DFT results

Q: What does GW (G0W0 from r2SCAN) give for SiAs4Se8 [F-43m]?
A: The calculated minimum direct band gap is 1.73 eV, the quasiparticle weight at the valence band maximum is 0.75, the spectral weight of the quasiparticle peak at the CBM is 0.77, the bandgap calculated with spin–orbit coupling (SOC) is 1.06 eV and the calculated minimum vertical band gap in the presence of SOC is 1.68 eV.